Simulation summary

compound	space group	theory	remark	total magnetic moment [μB per formula unit]
BaNb$_2$O$_6$	R3m, #160	r2SCAN	-	0.00
Nb2Cu3Al	P63/mmc	HSE06	-	1.90
FeCo$_2$Al$_3$	P4/mmm, #123	OFR2	-	0.37
BaTcSi	P4/nmm, #129	PBE	-	0.00
TlGeF$_3$	P1, #1	r2SCAN	-	0.00
olivine-type NaErGeO$_4$	-	HSE06	4f moments left out	0.00
Hf$_6$In$_2$N	Fm$\bar{3}$m, #225	r2SCAN	-	0.00
TlIn2PuI6	R3	r2SCAN+rVV10	-	5.0